tetragonal Sn(110) on C15 MgCu2(111) | r2SCAN+rVV10 | work per unit area to separate the interface into two free surfaces: 2.24 J/m² | minimum interfacial distance: 2.57 angstrom | CPD: -0.0351 eV
cubic TiC(100) on hcp Er(0001) | r2SCAN+rVV10 | work per unit area to separate the interface into two free surfaces: 3.01 J/m² | minimum interfacial distance: 2.39 angstrom | CPD: 1.19 eV
I-42d CdGeAs2(110) on I-42d AgGaSe2(110), fit 3 | r2SCAN+rVV10 | reversible work per unit area to separate the interface into two free surfaces: 0.63 J/m² | minimum distance across the interface: 2.40 angstrom | interface dipole Δ: -0.17 eV
NaCl-type ThSe(100) on tetragonal SnO2(100) | r2SCAN+rVV10 (remark: this method failed a lab check: work of separation) | work per unit area to separate the interface into two free surfaces: 2.97 J/m²
Fm-3m TmN(100) on P63/mmc WSe2(0001) | r2SCAN+rVV10 | work per unit area to separate the interface into two free surfaces: 0.544 J/m² | minimum interfacial distance: 3.18 angstrom | interface dipole Δ: -0.439 eV
Zr(0001) on YF3(111) (β-YF3 structure) | r2SCAN+rVV10 (remark: this method failed a lab check: a work of adhesion's change between two substrates) | reversible work per unit area to separate the interface into two free surfaces: 1.27 J/m² | Wad (capped at 2γ_metal): 1.27 J/m² | Young contact angle θY: 111 deg
perovskite NdGaO3(100) on monoclinic HfSe3(001) | r2SCAN+rVV10 | work per unit area to separate the interface into two free surfaces: 0.50 J/m² | minimum interfacial distance: 3.22 angstrom | interface dipole Δ: 0.37 eV
B2 TiTc(100) on tetragonal PtS(101) | r2SCAN+rVV10 (remark: this method failed a lab check: work of separation) | work per unit area to separate the interface into two free surfaces: 3.50 J/m²
hexagonal MoS2(0001) on cubic NaCl(100) | r2SCAN+rVV10 | work per unit area to separate the interface into two free surfaces: 0.237 J/m² | minimum interfacial distance: 3.53 angstrom | interface dipole Δ: 0.0941 eV
cubic ScAl3(110) on orthorhombic ScGe(010) | r2SCAN+rVV10 | work per unit area to separate the interface into two free surfaces: 2.25 J/m² | minimum interfacial distance: 2.56 angstrom | CPD: 1.27 eV
orthorhombic Cu3Sn(100) on cubic ZrRu(110) | r2SCAN+rVV10 | work per unit area to separate the interface into two free surfaces: 3.21 J/m² | minimum interfacial distance: 2.65 angstrom | CPD: 0.43 eV
Td-TaIrTe4(001) on α-CdP2(100) | r2SCAN+rVV10 (remark: this method failed a lab check: work of separation) | work per unit area to separate the interface into two free surfaces: 0.399 J/m²